First-principles data

Compound	Symmetry	Functional	Result
Ti6RhS12	C2/m, #12	DFT (r2SCAN)	absorptive part of the interband relative permittivity at 3 eV 7.3; absorptive part of the interband relative permittivity at 5 eV 8.8
Sn5Al2La5	C2/m, #12	DFT (r2SCAN)	absorptive part of the interband relative permittivity at 3 eV 14; absorptive part of the interband relative permittivity at 5 eV 8.2
Al3Cu2Ba2	C2/m, #12	DFT (r2SCAN)	absorptive part of the interband relative permittivity at 3 eV 12; absorptive part of the interband relative permittivity at 5 eV 5.3
ZrPtCuZn	F-43m	DFT (r2SCAN)	absorptive part of the interband relative permittivity at 3 eV 13; absorptive part of the interband relative permittivity at 5 eV 14
GaCdRh2	P4/mmm, #123	DFT (r2SCAN)	absorptive part of the interband relative permittivity at 3 eV 11; absorptive part of the interband relative permittivity at 5 eV 5.8
Hf3Au4Al2	C2/m	DFT (r2SCAN)	absorptive part of the interband relative permittivity at 3 eV 12; absorptive part of the interband relative permittivity at 5 eV 9.4
Ti4Nb4Ir	I4/mmm	DFT (r2SCAN)	absorptive part of the interband relative permittivity at 0.5 eV 124; absorptive part of the interband relative permittivity at 0.75 eV 81; absorptive part of the interband relative permittivity at 1 eV 49; absorptive part of the interband relative permittivity at 1.25 eV 37; absorptive part of the interband relative permittivity at 1.5 eV 37; absorptive part of the interband relative permittivity at 2 eV 26
AlAgY2	Pmma, #51	DFT (r2SCAN)	absorptive part of the interband relative permittivity at 0.5 eV 30; absorptive part of the interband relative permittivity at 0.75 eV 31; absorptive part of the interband relative permittivity at 1 eV 29; absorptive part of the interband relative permittivity at 1.25 eV 25; absorptive part of the interband relative permittivity at 1.5 eV 22; absorptive part of the interband relative permittivity at 2 eV 19
Sn5GaIn4	Cmmm, #65	DFT (r2SCAN)	absorptive part of the interband relative permittivity at 3 eV 6.9; absorptive part of the interband relative permittivity at 5 eV 1.3
Ir2Hf2Y	I4/mmm, #139	DFT (r2SCAN)	absorptive part of the interband relative permittivity at 3 eV 12; absorptive part of the interband relative permittivity at 5 eV 11
GaPd3La4	Pmm2, #25	DFT (r2SCAN)	absorptive part of the interband relative permittivity at 0.5 eV 75; absorptive part of the interband relative permittivity at 0.75 eV 49; absorptive part of the interband relative permittivity at 1 eV 37; absorptive part of the interband relative permittivity at 1.25 eV 26; absorptive part of the interband relative permittivity at 1.5 eV 20; absorptive part of the interband relative permittivity at 2 eV 15
Au3La2Sb	Pmm2, #25	DFT (r2SCAN)	absorptive part of the interband relative permittivity at 3 eV 11; absorptive part of the interband relative permittivity at 5 eV 7.6
AlZnCo2	Fm-3m, #225	DFT (r2SCAN)	absorptive part of the interband relative permittivity at 3 eV 8.8; absorptive part of the interband relative permittivity at 5 eV 15
ZnCuBaP2	C2/m, #12	DFT (r2SCAN)	absorptive part of the interband relative permittivity at 0.5 eV 6.6; absorptive part of the interband relative permittivity at 0.75 eV 8.2; absorptive part of the interband relative permittivity at 1 eV 10; absorptive part of the interband relative permittivity at 1.25 eV 6.6; absorptive part of the interband relative permittivity at 1.5 eV 6.4; absorptive part of the interband relative permittivity at 2 eV 5.8
ZnPt4Ti2Mg	R-3m, #166	DFT (r2SCAN)	absorptive part of the interband relative permittivity at 0.5 eV 80; absorptive part of the interband relative permittivity at 0.75 eV 49; absorptive part of the interband relative permittivity at 1 eV 22; absorptive part of the interband relative permittivity at 1.25 eV 18; absorptive part of the interband relative permittivity at 1.5 eV 14; absorptive part of the interband relative permittivity at 2 eV 13
GaInAu3Ag	P21/m, #11	DFT (r2SCAN)	absorptive part of the interband relative permittivity at 3 eV 8.5; absorptive part of the interband relative permittivity at 5 eV 4.0
GaInAu	F-43m, #216	DFT (r2SCAN)	absorptive part of the interband relative permittivity at 0.5 eV 59; absorptive part of the interband relative permittivity at 0.75 eV 38; absorptive part of the interband relative permittivity at 1 eV 32; absorptive part of the interband relative permittivity at 1.25 eV 24; absorptive part of the interband relative permittivity at 1.5 eV 19; absorptive part of the interband relative permittivity at 2 eV 33
SnHfS2	R-3m, #166	DFT (r2SCAN)	absorptive part of the interband relative permittivity at 3 eV 8.7; absorptive part of the interband relative permittivity at 5 eV 5.3
ZnNi8Zr3	R3m, #160	DFT (r2SCAN)	absorptive part of the interband relative permittivity at 3 eV 16; absorptive part of the interband relative permittivity at 5 eV 8.9
GaHf3	Pm-3m, #221	DFT (r2SCAN)	absorptive part of the interband relative permittivity at 0.5 eV 55; absorptive part of the interband relative permittivity at 0.75 eV 54; absorptive part of the interband relative permittivity at 1 eV 55; absorptive part of the interband relative permittivity at 1.25 eV 42; absorptive part of the interband relative permittivity at 1.5 eV 35; absorptive part of the interband relative permittivity at 2 eV 33
Ga4Cu3Sr2Ge	P-4m2, #115	DFT (r2SCAN)	absorptive part of the interband relative permittivity at 3 eV 11; absorptive part of the interband relative permittivity at 5 eV 6.0
HgSe (mercury(II) selenide)	Pmmn, #59	r2SCAN+rVV10	absorptive part of the interband relative permittivity at 3 eV 9.7; absorptive part of the interband relative permittivity at 5 eV 5.8
Ga2NiCa2	C2/m, #12	DFT (r2SCAN)	absorptive part of the interband relative permittivity at 3 eV 7.6; absorptive part of the interband relative permittivity at 5 eV 4.3
In2Ca4O	I41/amd, #141	DFT (r2SCAN)	absorptive part of the interband relative permittivity at 3 eV 12; absorptive part of the interband relative permittivity at 5 eV 3.8
SnAl2Mg5	I4/mcm, #140	DFT (r2SCAN)	absorptive part of the interband relative permittivity at 0.5 eV 103; absorptive part of the interband relative permittivity at 0.75 eV 81; absorptive part of the interband relative permittivity at 1 eV 62; absorptive part of the interband relative permittivity at 1.25 eV 48; absorptive part of the interband relative permittivity at 1.5 eV 35; absorptive part of the interband relative permittivity at 2 eV 23
Sn2Zr	Fddd, #70	DFT (r2SCAN)	absorptive part of the interband relative permittivity at 0.5 eV 31; absorptive part of the interband relative permittivity at 0.75 eV 40; absorptive part of the interband relative permittivity at 1 eV 27; absorptive part of the interband relative permittivity at 1.25 eV 26; absorptive part of the interband relative permittivity at 1.5 eV 27; absorptive part of the interband relative permittivity at 2 eV 22
ZnPdSr2N	P21/m, #11	DFT (r2SCAN)	absorptive part of the interband relative permittivity at 3 eV 7.9; absorptive part of the interband relative permittivity at 5 eV 3.3
PdMnY2C	P4/mmm, #123	DFT (r2SCAN)	absorptive part of the interband relative permittivity at 3 eV 9.9; absorptive part of the interband relative permittivity at 5 eV 5.7
Pd2Y2Ca	P4/mbm, #127	DFT (r2SCAN)	absorptive part of the interband relative permittivity at 3 eV 7.2; absorptive part of the interband relative permittivity at 5 eV 5.9
Y6RhAg5	Cmmm	DFT (r2SCAN)	absorptive part of the interband relative permittivity at 3 eV 6.9; absorptive part of the interband relative permittivity at 5 eV 7.3
GaZnV2	P4/mmm, #123	DFT (r2SCAN)	absorptive part of the interband relative permittivity at 0.5 eV 20; absorptive part of the interband relative permittivity at 0.75 eV 15; absorptive part of the interband relative permittivity at 1 eV 12; absorptive part of the interband relative permittivity at 1.25 eV 13; absorptive part of the interband relative permittivity at 1.5 eV 18; absorptive part of the interband relative permittivity at 2 eV 24
Sc6Se5	C2/m	DFT (r2SCAN)	absorptive part of the interband relative permittivity at 0.5 eV 71; absorptive part of the interband relative permittivity at 0.75 eV 60; absorptive part of the interband relative permittivity at 1 eV 43; absorptive part of the interband relative permittivity at 1.25 eV 21; absorptive part of the interband relative permittivity at 1.5 eV 14; absorptive part of the interband relative permittivity at 2 eV 6.9